Computed values

formula  space group  method  reflectance at 450 nm [%]  reflectance at 550 nm [%]  reflectance at 633 nm [%]  reflectance at 650 nm [%]
calcium tantalum niobium nitride Ca₃TaNb₃N₈  R3̄m  DFT (r2SCAN)  34  29  24  22